DFT results

DFT-r2SCAN run on CaB3O5(OH) (Pna21) finished: density-of-states mass of the electrons = 0.66 mₑ, density-of-states mass of the holes = 10.14 mₑ, electrons' least distance to the next band, among the states near their edge = 0.36 eV, electron mass in the lightest direction = 0.65 mₑ, electron mass in the heaviest direction = 0.72 mₑ, distance from the electrons' edge to the other spin's = 0.00 eV
r²SCAN+rVV10, without spin-orbit coupling, at 300 K run on CdAlSbS (Cc) finished: density-of-states mass of the electrons = 0.14 mₑ, density-of-states mass of the holes = 0.99 mₑ
r²SCAN+rVV10 run on LiSbO3 (R3c) finished: density-of-states mass of the electrons = 0.47 mₑ, density-of-states mass of the holes = 8.35 mₑ, electrons' least distance to the next band, among the states near their edge = 4.58 eV, electron mass in the lightest direction = 0.40 mₑ, electron mass in the heaviest direction = 0.53 mₑ, distance from the electrons' edge to the other spin's = 0.00 eV